First-principles data

According to DFT (r2SCAN), Pd12Au6In in R-3 has an E_above_hull of 4 meV/atom, a crystal binding energy relative to isolated atoms of 3.98 eV per atom, a DOS at the Fermi level of 0.76 per eV per atom, a band-structure Sommerfeld coefficient γ_band of 34.0 mJ/(mol K²), a D_calc of 14.13 g/cm³ and a formation energy per atom including spin-orbit coupling of -0.186 eV per atom.
According to DFT (r2SCAN), the iron aluminum silicide Fe₃AlSi₂ in P4/mmm, no. 123 has an E_above_hull of 18 meV/atom, a crystal binding energy relative to isolated atoms of 4.76 eV per atom, a DOS at the Fermi level of 0.51 per eV per atom, a band-structure Sommerfeld coefficient γ_band of 7.20 mJ/(mol K²) and a D_calc of 6.58 g/cm³.
At the PBEsol+DMFT level, the W-Ni compound WNi₄ in I4/m, no. 87 shows a γ of 13.740 mJ/(mol K²).
At the PBEsol+DMFT level, the Ti-Rh-Fe compound TiRh₂Fe in C2/m, no. 12 shows a γ of 38.972 mJ/(mol K²).